delafossite CuGaO2 (R-3m), Zr substituting for Cu, 7.69% Zr; SCAN+rVV10 (remark: doubtful: the moment doesn't fit the electron count, so bands are partly filled on this k-mesh); total spin magnetic moment of the cell 2.482 μ_B; largest local magnetic moment (spin contribution) 0.946 μ_B
monoclinic Cd3 Mg1 Te4 (No. 8), substitutional gallium impurity at the cadmium site (Ga_Cd) (site 2 of 3), 1 in 12; r2SCAN+rVV10 (remark: doubtful: the moment doesn't fit the electron count, so bands are partly filled on this k-mesh); total spin magnetic moment of the cell 0.630 μ_B; largest local magnetic moment (spin contribution) 0.159 μ_B
tetragonal Ba3 Cu2 O5 S2 Sc2 (No. 139), substitutional cadmium impurity at the copper site (Cd_Cu), 1 in 4; r2SCAN+D3(BJ); total spin magnetic moment of the cell 0.996 μ_B; largest local magnetic moment (spin contribution) 0.207 μ_B
trigonal Ag1 Cs1 F6 Pb1 (No. 149), neutral lithium interstitial (Li_i), 27-atom cell; HSE06 hybrid DFT (remark: doubtful: two programs disagree under PBEsol); total spin magnetic moment of the cell 1 μ_B